First-principles data

Formula  Symmetry  Method  Result
MgFeSn2O6  P1, No. 1  r²SCAN+U  C_v(50 K) 21 J/(mol K); C_v(100 K) 68 J/(mol K); C_v(200 K) 148 J/(mol K); C_v(298 K) 190 J/(mol K); C_v(600 K) 232 J/(mol K); C_v(1000 K) 243 J/(mol K)
BaGe2O5  Cmce  r²SCAN, harmonic  r2SCAN first phonon gap ω_top/ω_bottom (no gap = 1) 1.04; vibrational zero-point energy at the r²SCAN level 70.2 meV atom⁻¹; phonon entropy at 298 K calculated with r2SCAN 151.2 J/(mol K)